## Mg₃ZnCd₂S₃Se₃ in Cm
r²SCAN results
cell volume V (Z = 2): 591.0 Å³

## CeTeF in P4/nmm
SevenNet-l3i5 (machine-learned potential) results
cell volume V (6 atoms): 136.7 Å³
volume per atom: 22.78 Å³

## GeBi₂Se₂Te₂ in I4̄m2
GGA-PBE results
cell volume V: 445.2 Å³
number of formula units Z: 2

## GaYN₂ in Pmc2₁
SevenNet-l3i5 (machine-learned potential) results
cell volume V: 119.0 Å³
number of formula units Z: 2
volume per atom: 14.88 Å³

## RbTlO₂ in R3m
GGA-PBEsol results
cell volume V (hexagonal axes, 12 atoms): 201.0 Å³
volume per atom: 16.75 Å³

## Au₄In₂Sn₃BiSb₂ in I4̄2m
MACE-MPA-0 (machine-learned potential) results
cell volume V: 635.9 Å³
number of atoms in the cell: 24

## α-quartz SiO₂ in P3₂21
RPBE results
cell volume V (Z = 3): 126.0 Å³
volume per atom: 14.00 Å³

## TiNbC in P3m1
PET-MAD-S 1.6 (machine-learned potential) results
cell volume V: 40.82 Å³
number of atoms in the cell: 3
volume per atom: 13.61 Å³

## Ti₃Pd in Pm3̄m
MACE-MPA-0 (machine-learned potential) results
cell volume V: 65.36 Å³
number of atoms in the cell: 4
volume per atom: 16.34 Å³

## HfGeO4 in Cmmm
GGA-PBE results
cell volume V (12 atoms): 136.3 Å³
volume per atom: 11.36 Å³

## Mg₃MoO₆ in R3
r2SCANh results
cell volume V (hexagonal axes, Z = 3): 311.4 Å³
volume per atom: 10.38 Å³

## Cu₃VO₄ in P3̄m1
r2SCAN+D3(BJ) results
cell volume V: 191.7 Å³
number of atoms in the cell: 16

## Ba₄Cu₂O₃Se₃ in Cm
GGA-PBE results
cell volume V: 584.3 Å³
number of atoms in the cell: 24

## V₂IrTe₆ in C2/m
GGA-PBEsol results
cell volume V (Z = 2): 423.2 Å³
volume per atom: 23.51 Å³

## FeSeO₄ in Cmcm
MACE-MPA-0 (machine-learned potential) results
remark: not the ground state; doubtful: it relaxed to a cell whose proportions differ from the given one's by over 8%
cell volume V: 307.6 Å³
number of formula units Z: 4

## Sn₆Se₄S in C2
r²SCAN results
cell volume V (22 atoms): 594.6 Å³

## MgNa2SiSe4 in I-42m
mBEEF results
cell volume V: 436.4 Å³
number of atoms in the cell: 16

## YReNSeF₂ in P1̄
r2SCAN+rVV10 results
cell volume V (48 atoms): 816.0 Å³
volume per atom: 17.00 Å³

## WCrN in P4/nmm
HSE results
cell volume V: 62.62 Å³
number of formula units Z: 2

## Pu2Pt2In in P4/mbm
PET-OMat-S (machine-learned potential) results
remark: not the ground state
cell volume V: 226.0 Å³
number of formula units Z: 2

## Cu2Mg2O3 in Pmn21
r²SCAN results
cell volume V (42 atoms): 410.8 Å³
volume per atom: 9.780 Å³

## CdClI in P2₁/m
rev-vdW-DF2 results
cell volume V (6 atoms): 190.0 Å³
volume per atom: 31.67 Å³

## Zn₃Rh₃O₈ in R3̄m
r²SCAN results
cell volume V (hexagonal axes): 459.5 Å³
number of formula units Z: 3
volume per atom: 10.94 Å³

## VCo₄Ga₃ in Cmcm
GGA-PBEsol results
cell volume V (Z = 4): 367.3 Å³

## SnReS₃Te in P3m1
PBE+D3(BJ) results
cell volume V (Z = 1): 129.8 Å³
volume per atom: 21.64 Å³

## LuNiGe₂ in Immm
GGA-PBE results
cell volume V (32 atoms): 550.7 Å³

## Cr3Si-type Nb₃Rh
DFT-LDA results
cell volume V: 130.6 Å³
number of formula units Z: 2

## PdSb₂ in Pnnm
DFT-LDA results
cell volume V (6 atoms): 139.8 Å³

## AlIn4P2Sb3 in Cm
r²SCAN results
cell volume V: 596.7 Å³
number of atoms in the cell: 20

## Co3Ni4Al4Si14 in R-3m
r²SCAN results
cell volume V (hexagonal axes): 1059 Å³
number of atoms in the cell: 75

## Al₂AsSb in P4/nmm
PET-OMat-S (machine-learned potential) results
cell volume V: 170.9 Å³
number of formula units Z: 2

## Sc₂Nb₂F₁₃ in P1̄
r²SCAN results
cell volume V (17 atoms): 236.8 Å³